Formula  Functional  Remark  Result
I4/mcm CoSn$_{2}$ (100) deposited on I$\bar{4}$2d CuAlSe$_{2}$ (101)  r²SCAN+rVV10  this method failed a lab check: work of separation  W$_{sep}$ 0.822 J m⁻²
Fm$\bar{3}$m BaS (100) deposited on P6$_{3}$mc AlN (10$\bar{1}$0)  r²SCAN+rVV10  -  W$_{sep}$ 0.822 J m⁻²; minimum interfacial distance 2.43 Å; interfacial dipole shift -1.40 eV
Fm-3m KF(100) on Fm-3m MgS(100)  r²SCAN+rVV10  -  W$_{sep}$ 0.548 J m⁻²; minimum interfacial distance 2.50 Å; interfacial dipole shift -3.43 eV
C2/m CuAl(001) on Immm CsO(011)  r²SCAN+rVV10  this method failed a lab check: work of separation  W$_{sep}$ 0.45 J m⁻²
Fm$\bar{3}$m ThN (111) deposited on F$\bar{4}$3m SiGe (110)  r²SCAN+rVV10  this method failed a lab check: work of separation  W$_{sep}$ 2.95 J m⁻²
Pm-3m YZn(100) on Fm-3m LiCl(100)  r²SCAN+rVV10  this method failed a lab check: work of separation  W$_{sep}$ 0.894 J m⁻²
P4/nmm CaHCl (001) deposited on C2/c BiVO$_{4}$ (11$\bar{1}$)  r²SCAN+rVV10  -  W$_{sep}$ 0.214 J m⁻²; minimum interfacial distance 3.06 Å; interfacial dipole shift -0.0956 eV
P$\bar{3}$m1 Sb$_{2}$Te (0001) deposited on R$\bar{3}$m KLaO$_{2}$ (10$\bar{1}$4), fit 2  r²SCAN+rVV10  this method failed a lab check: work of separation  W$_{sep}$ 0.337 J m⁻²
Fm$\bar{3}$m LuS (100) deposited on Fm$\bar{3}$m DyH$_{2}$ (111)  r²SCAN+rVV10  -  W$_{sep}$ 0.916 J m⁻²; minimum interfacial distance 2.20 Å; contact potential -0.479 eV
Fd$\bar{3}$m Ca$_{2}$Nb$_{2}$O$_{7}$ (110) deposited on Fd$\bar{3}$m La$_{2}$Zr$_{2}$O$_{7}$ (110)  r²SCAN+rVV10  -  W$_{sep}$ 2.85 J m⁻²; minimum interfacial distance 1.97 Å; interfacial dipole shift 1.32 eV
I4/mmm TiAl3(001) on C2/c Ba2ZnO3(001)  r²SCAN+rVV10  this method failed a lab check: work of separation  W$_{sep}$ 1.37 J m⁻²
Fe (110)/ZnTiO$_{3}$ (0001) (ilmenite structure)  r²SCAN+rVV10  this method failed a lab check: a work of adhesion's change between two substrates  W$_{sep}$ 1.43 J m⁻²; work of adhesion (capped at twice the metal surface energy) 1.43 J m⁻²; contact angle θ 120 deg
I4/mmm Pa (110) deposited on Pm$\bar{3}$m SrMg (110)  r²SCAN+rVV10  -  W$_{sep}$ 1.52 J m⁻²; minimum interfacial distance 3.23 Å; contact potential 0.64 eV
I-42d AgInSe2(101) on C2/m CuNbO3(110)  r²SCAN+rVV10  -  W$_{sep}$ 0.54 J m⁻²; minimum interfacial distance 2.15 Å; interfacial dipole shift -0.24 eV
Fm$\bar{3}$m ZrN (100) deposited on P$\bar{3}$m1 NiTe$_{2}$ (0001)  r²SCAN+rVV10  -  W$_{sep}$ 1.47 J m⁻²; minimum interfacial distance 2.99 Å; contact potential -2.46 eV
Cu(001) on TeO2(101) (paratellurite structure)  r²SCAN+rVV10  this method failed a lab check: a work of adhesion's change between two substrates  W$_{sep}$ 0.85 J m⁻²; work of adhesion (capped at twice the metal surface energy) 0.85 J m⁻²; contact angle θ 125 deg
F$\bar{4}$3m ScAuSn (100) deposited on R$\bar{3}$m NaTlO$_{2}$ (10$\bar{1}$4)  r²SCAN+rVV10  -  W$_{sep}$ 1.16 J m⁻²; minimum interfacial distance 1.79 Å; interfacial dipole shift 0.164 eV
P6$_{3}$/mcm Hf$_{5}$Al$_{3}$N (10$\bar{1}$0) deposited on P6$_{3}$/mmc Cr$_{2}$AlC (0001)  r²SCAN+rVV10  -  W$_{sep}$ 4.34 J m⁻²; minimum interfacial distance 2.33 Å; contact potential -0.02 eV
rhombohedral RbPrSe₂ (10-14)/rhombohedral RbLaS₂ (10-14) junction  r²SCAN+rVV10  -  W$_{sep}$ 0.923 J m⁻²; minimum interfacial distance 2.90 Å; interfacial dipole shift 0.337 eV
Fm$\bar{3}$m Na$_{2}$S (111) deposited on P$\bar{3}$m1 Ag$_{2}$BaS$_{2}$ (0001)  r²SCAN+rVV10  -  W$_{sep}$ 0.89 J m⁻²; minimum interfacial distance 2.66 Å; interfacial dipole shift -2.36 eV
Fm-3m HfO2(110) on Fd-3m ZnGa2O4(110)  r²SCAN+rVV10  -  W$_{sep}$ 2.32 J m⁻²; minimum interfacial distance 1.92 Å; interfacial dipole shift -1.72 eV
Fm$\bar{3}$m TiC (100) deposited on Pmmn Cu$_{3}$Sn (021)  r²SCAN+rVV10  -  W$_{sep}$ 1.92 J m⁻²; minimum interfacial distance 1.95 Å; contact potential 0.12 eV
P$\bar{3}$m1 Nd$_{2}$O$_{2}$S (0001) deposited on R$\bar{3}$c Al$_{2}$O$_{3}$ (0001)  r²SCAN+rVV10  -  W$_{sep}$ 1.85 J m⁻²; minimum interfacial distance 1.78 Å; interfacial dipole shift -0.60 eV
P213 PdGa(100) on Fm-3m ScS(100)  r²SCAN+rVV10  -  W$_{sep}$ 1.32 J m⁻²; minimum interfacial distance 2.52 Å; contact potential 1.79 eV
P$\bar{3}$m1 La$_{2}$O$_{3}$ (0001) deposited on I4/mmm Sr$_{4}$As$_{2}$O (001)  r²SCAN+rVV10  -  W$_{sep}$ 0.870 J m⁻²; minimum interfacial distance 2.40 Å; interfacial dipole shift -0.428 eV
P6$_{3}$/mmc PtSb (10$\bar{1}$0) deposited on I$\bar{4}$2m Cu$_{2}$ZnSiTe$_{4}$ (001)  r²SCAN+rVV10  this method failed a lab check: work of separation  W$_{sep}$ 0.67 J m⁻²
Pm$\bar{3}$m LiTl (100) deposited on Fd$\bar{3}$m ZrMo$_{2}$ (100)  r²SCAN+rVV10  -  W$_{sep}$ 2.84 J m⁻²; minimum interfacial distance 2.80 Å; contact potential 0.04 eV
Pm$\bar{3}$m NbRh$_{3}$ (100) deposited on Fm$\bar{3}$m Cu (100)  r²SCAN+rVV10  -  W$_{sep}$ 3.79 J m⁻²; minimum interfacial distance 2.43 Å; contact potential 0.139 eV
P63/mmc Mo2GaC(0001) on I-42d ZnGeAs2(110)  r²SCAN+rVV10  this method failed a lab check: work of separation  W$_{sep}$ 3.25 J m⁻²
Fm$\bar{3}$m Al (111) deposited on P6$_{3}$/mmc Tm (0001)  r²SCAN+rVV10  -  W$_{sep}$ 2.72 J m⁻²; minimum interfacial distance 2.86 Å; contact potential 0.70 eV
Pm$\bar{3}$m Mg$_{3}$NF$_{3}$ (100) deposited on I4/mmm Ba$_{2}$SnO$_{4}$ (001)  r²SCAN+rVV10  -  W$_{sep}$ 2.09 J m⁻²; minimum interfacial distance 1.97 Å; interfacial dipole shift 0.88 eV
Mo(110) on Ti-ended Ti2GaC(0001) (211 MAX structure)  r²SCAN+rVV10  -  W$_{sep}$ 4.97 J m⁻²; work of adhesion (capped at twice the metal surface energy) 4.97 J m⁻²; contact angle θ 61.7 deg; interfacial distance 2.43 Å